{"formula": "Sc6TeO12", "sg": "R-3", "case": "Sc vacancy", "xc": "r²SCAN with HSE06 band edges", "remark": "further charges may be stable", "(0/−) charge transition level above the VBM [eV]": 1.82, "(0/−) charge transition level below the CBM [eV]": 3.58, "(−/3−) charge transition level above the VBM [eV]": 1.84, "(−/3−) charge transition level below the CBM [eV]": 3.57}
{"formula": "brannerite-type MgV2O6", "sg": "No. 12", "xc": "optB86b-vdW", "ΔEf [eV/atom]": -2.61, "measured": "formation enthalpy -526.19 kcal/mol (298 K)"}